α-As2Te3 (space group C2/m), As on Te's site, site 4i at 0.28 0 0.34 | HSE06 hybrid DFT (remark: further charges may be stable) | transition level above valence band (+1/-1): 0.03 eV | transition level below conduction band (+1/-1): 0.71 eV
Ba2SiTe2Se2 (space group P21/m), at 600 K | r2SCAN+rVV10 | lattice thermal conductivity (a): 0.52 W/(m K) | lattice thermal conductivity (b): 0.70 W/(m K) | lattice thermal conductivity (c): 0.57 W/(m K)
monoclinic Rb2Ag2PuSe4 (space group C2/m) | r2SCAN+rVV10 shifted to the HSE06 gap | refractive index at long wavelengths: 2.73 | electronic permittivity: 7.47 | refractive index at 589 nm: 2.45 | birefringence at long wavelengths: 0.571 | birefringence at 589 nm: 0.130 | onset of direct absorption at 1 per μm: 1.14 eV
tetragonal Nb6WFe (space group I4/mmm) | r2SCAN meta-GGA | sizes of spin moments (with spin-orbit coupling, Fe): 2.27 μB